Computed values

Al5CuPdBa [Imm2, orthorhombic] by DFT (r2SCAN) → volume of the unit cell (16 atoms) 308.5 Å³
Zr4SiC2S [P-6m2, hexagonal] by rSCAN → volume of the unit cell 126.1 Å³, number of atoms in the cell 8
BiSb3Se4Te2 [Cm, monoclinic] by HSE06+D3 → volume of the unit cell (Z = 2) 592.0 Å³
TiZrS4 [R-3m, rhombohedral] by DFT (r2SCAN) → volume of the unit cell (hexagonal axes) 325.3 Å³, number of formula units Z 3
Ni3Hf [Pmmn, orthorhombic] by r²SCAN-L → volume of the unit cell (8 atoms) 102.9 Å³
chalcopyrite SnCdSb2 by DFT (r2SCAN) → volume of the unit cell 559.8 Å³, number of formula units Z 4, volume per atom 34.99 Å³
ordered Sn0.5Ge0.5Se0.5Te0.5 [R3m, rhombohedral] by DFT-PBEsol → volume of the unit cell (hexagonal axes) 314.6 Å³, number of atoms in the cell 12
In2La2Sr [P4/mbm, tetragonal] by DFT (r2SCAN) → volume of the unit cell 353.2 Å³, number of atoms in the cell 10
Ta4AlC3 [P63/mmc] by PBEsol, at 300 K with vibrations, on the crystal relaxed again in that → volume of the unit cell (16 atoms) 203.2 Å³
Sn3MoS4Se4 [P3m1, trigonal] by rev-vdW-DF2 → volume of the unit cell 280.8 Å³, number of formula units Z 1, volume per atom 23.40 Å³
C15 Cr2Nb [Fd-3m, cubic] by SevenNet-l3i5 (machine-learned potential) → volume of the unit cell 336.9 Å³, number of atoms in the cell 24, volume per atom 14.04 Å³
W3Ag [Pm-3m] by DFT (r2SCAN) → volume of the unit cell 63.54 Å³, number of atoms in the cell 4
Li4SrP2 [R-3m] by DFT (LDA) → volume of the unit cell (hexagonal axes) 353.0 Å³, number of formula units Z 3
Al9NiRu2Nb4 [P4mm, tetragonal] by PET-OMat-S (machine-learned potential) → volume of the unit cell (Z = 1) 247.6 Å³
PtPd2W [I4/mmm, tetragonal] by MACE-MPA-0 (machine-learned potential) → volume of the unit cell (Z = 2) 122.4 Å³, volume per atom 15.30 Å³
Pt4LaIn [F-43m, cubic] by MACE-MPA-0 (machine-learned potential) → volume of the unit cell 465.0 Å³, number of formula units Z 4